{"compound": "hafnium tungstate", "space_group": "C2/c", "method": "a search for surface states (r2SCAN)", "computed extension of empty surface states into the gap from the conduction band edge [eV]": 0.03, "computed intrusion of filled surface bands into the bulk gap [eV]": 0.63, "computed energy range of the band gap covered by surface states [eV]": 0.66}